Calculated properties

r2SCAN+rVV10 gives Cs8O3Cl2 (C2/m) a cell volume per atom of 37.8 Å3/atom.
DFT-HSE06 gives HfSn3O8 (Pmn21) a computed band gap of 3.18 eV.
r2SCAN shifted to the HSE06 gap predicts that Rb2PbO3 (Pnma, #62) has a long-wavelength refractive index of 1.88, a high-frequency dielectric constant ε∞ of 3.54, a n at 589 nm of 1.97, an optical anisotropy Δn in the long-wavelength limit of 0.062, a 589 nm birefringence of 0.087 and a direct-transition absorption onset at α = 1 × 10⁴ cm⁻¹ of 2.80 eV.
r2SCAN+rVV10 gives Sn4BiSb3 (Pm-3m, #221) an avg. Bader charge (Sn) of 0.32 e, an avg. Bader charge (Bi) of -0.19 e and an avg. Bader charge (Sb) of -0.36 e.
r2SCAN+rVV10 predicts that the CdS(111)A [F-43m]/CaAgP(10-10) [P-62m] interface has an interface separation energy of 1.33 J/m², a minimum distance across the interface d_min of 2.70 angstrom and an interfacial dipole energy of 1.31 eV.
r2SCAN+rVV10 shifted to the HSE06 gap predicts that K2BeTe2 (Ibam, #72) has a direct-transition absorption onset at α = 1 × 10⁴ cm⁻¹ of 3.52 eV, a computed absorption onset relative to the band gap of 0.19 eV, a direct-transition absorption onset at α = 10 × 10⁴ cm⁻¹ of 4.02 eV, an α_dir(589 nm) of 0.00 per μm and a photovoltaic efficiency limit of a 0.5 μm film from direct optical transitions of 1.1 %.
DFT-r2SCAN gives Co2OsGe2As4 (P2_1/c, #14) a mass density of 8.81 g/cc, an energy above the convex hull of competing phases of 68 meV per atom, a cohesive energy per atom of 4.23 eV/atom and a N(EF) of 0.18 per eV per atom.
DFT-r2SCAN gives Y4Au2Zn (R-3m, #166) a ρλ along the worst axis of 36.6 ×10⁻¹⁶ Ω m².
r2SCAN+DMFT at 600 K with a fixed double counting predicts that Fe3Ni (Cmmm, #65) has a magnetic-ion PDOS normalized to the total DOS at the poorer DMFT gap edge (0 when the gap is absent or determined by a wide band) of 0.00 %.
DFT-PBEsol predicts that KIrS2 (R-3m, #166) has a minimum optical phonon frequency ω_min at the Γ point (imaginary modes negative) of 109.7 cm^-1, a mean high-frequency relative permittivity of 9.143 and a mean long-wavelength refractive index of 3.024.
DFT-HSE06 gives MgCd3Zn2S6 (P31m) a formation energy of -0.96 eV/atom.
DFT-r2SCAN predicts that CaSn4 (Cmcm, #63) has a Ca 3d projected DOS at the Fermi level (states/eV per Ca atom) of 0.32, a Sn 5s projected DOS at the Fermi level (states/eV per Sn atom) of 0.086 and a Sn 5p projected DOS at the Fermi level (states/eV per Sn atom) of 0.41.
DFT-r2SCAN predicts that Ca2Ag3 (R-3m, #166) has an optical absorption per unit volume of a small spherical particle in water between 400 and 700 nm of 38 μm²/μm³ and an optical absorption per unit volume of a small spherical particle in water between 700 and 1350 nm of 4.4 μm²/μm³.
r2SCAN+SOC predicts that hole transport in La2SiO4Se (Pbcm, #57) has a S at carrier concentration 1e+18 cm⁻³ and T = 300 K of 647 uV/K, a S at carrier concentration 1e+19 cm⁻³ and T = 300 K of 448 uV/K, a S at carrier concentration 1e+20 cm⁻³ and T = 300 K of 253 uV/K and a S at carrier concentration 1e+21 cm⁻³ and T = 300 K of 78 uV/K.
DFT-r2SCAN predicts that Ba2MgB6O12 (R-3) has an E above hull of 0.0 meV per atom, a cohesive energy per atom of 6.53 eV/atom and a mass density of 3.84 g/cc.
DFT-r2SCAN predicts that zinc sulfide (ZnS) (P3m1, #156) (temp. 600 K) has a median free path of the heat carriers of 120 nm, a thermal-conductivity-weighted median phonon group velocity of 2.5 km s⁻¹ and a median τph (heat carriers) of 36 ps.